DFT results

r²SCAN gives SrRhIrGe2 [P4/nmm] an unscreened Drude ħω_p of 3.71 eV, a smallest eigenvalue of the unscreened plasma frequency tensor of 1.95 eV, a position of the lowest plasmon resonance of 14.50 eV, a −ε′/ε″ (633 nm) of 0.48, a solar absorptivity of the opaque material of 39 % and a visible transmittance T_vis at a film thickness of 10 nm of 32 %.